Calculations on BiCl4Cu2S2Sb in Amm2 with PET-MAD-S 1.6 (machine-learned potential) yield a cell volume V of 437.1 Å³ and a number of formula units Z of 2.
Calculations on CsYHgSe3 in Cmcm with DFT-PBEsol yield a cell volume V of 732.2 Å³ and a number of formula units Z of 4.
Calculations on Ca4Li3N4Os in Cmmm with DFT-PBEsol yield a cell volume V (24 atoms) of 370.3 Å³ and a volume per atom of 15.43 Å³.
With DFT-r2SCAN, we obtain for InRh2Si in P4/mmm a cell volume V of 58.44 Å³ and a number of formula units Z of 1.
Calculations on BRh4Sc2Zn2 in I4/mmm with MACE-MPA-0 (machine-learned potential) yield a cell volume V of 260.5 Å³ and a number of formula units Z of 2.
With DFT-PBEsol, we obtain for C3NNb4 in Pm-3m a cell volume V of 86.97 Å³ and a number of formula units Z of 1.
With DFT-PBEsol, we obtain for GePb3 in Pmmn a cell volume V (8 atoms) of 289.7 Å³.
Calculations on EuNi2Ge2 in I4/mmm with DFT-r2SCAN yield a cell volume V (10 atoms) of 168.6 Å³.